Zr3Ti4 (P6_3/m) was studied in r2SCAN, where its interband ε2 (0.5 eV) equals 61, its interband ε2 (0.75 eV) equals 74, its interband ε2 (1 eV) equals 54, its interband ε2 (1.25 eV) equals 41, its interband ε2 (1.5 eV) equals 37 and its interband ε2 (2 eV) equals 29.
Mg3Pd2Zn4 (C2/m) was studied in r2SCAN, where its absorption of a small sphere in water (400 to 700 nm) equals 18 μm²/μm³ and its absorption of a small sphere in water (700 to 1350 nm) equals 2.9 μm²/μm³.
The point defect Sb_Ge in Er2Ge2O7 (P4_12_12) was studied in DD-RSH-CAM (remark: 4f levels left out), where its transition level above valence band (+1/0) equals 5.33 eV, its transition level below conduction band (+1/0) equals 2.22 eV, its transition level above valence band (0/-1) equals 5.37 eV and its transition level below conduction band (0/-1) equals 2.19 eV.
V4FePt5 (P4/mmm) was studied in r2SCAN, where its shear modulus equals 139 GPa, its Young's modulus equals 352 GPa, its Poisson ratio equals 0.27, its density equals 14.7 g/cm³, its hydrostatic bulk modulus equals 253 GPa and its universal anisotropy index equals 0.73.
Ba3AgIn3 (C2/m) was studied in r2SCAN, where its calculated band gap equals 0.00 eV.
Within r2SCAN, HgIn2S4 (Fd-3m) (at 300 K) is found to have a median free path (heat carriers) of 11 nm, a median speed (heat carriers) of 1.9 km/s and a median lifetime (heat carriers) of 6.6 ps.
The point defect Mg_Al in Rh2O3(II)-type Al2O3 was studied in r2SCAN with HSE06 band edges (remark: further charges may be stable), where its transition level above valence band (0/-1) equals 1.70 eV and its transition level below conduction band (0/-1) equals 5.79 eV. When Al2O3 (phase not stated) is measured, the defect level above the valence band is 0.7 eV (for Mg, acceptor, Al site, hole emission energy, thermal annealing kinetics). When Al2O3 (sapphire, R-3c) is measured, the defect level above the valence band is 0.7 eV (single crystal, for Mg, 220 to 300 K, acceptor, thermal energy to free trapped hole, compensated crystals after UV excitation, thermal recombination kinetics).
Within r2SCAN, Sc2Ru2C3 (C2/m) is found to have a mean interband ε2 from 800 to 2500 nm of 34.
Within r2SCAN, BaRu6O12 (I4/m) is found to have a volume of 12.2 Å³ per atom.
V2As24O41 (P222) was studied in r2SCAN, where its formation energy equals -1.22 eV per atom.
Li2Y2Ge3 (Cmcm) was studied in r2SCAN, where its permittivity at 633 nm (ε1) equals 10 and its permittivity at 633 nm (ε2) equals 19.
Within r2SCAN, SrInTaO5 (C2/c) is found to have an electronic permittivity of 3.98, an ionic permittivity of 61.2, a refractive index of 1.99, a birefringence of 0.062, a reflectance below the gap of 0.110 and an electronic polarisability of 14.2 Å³ per formula unit.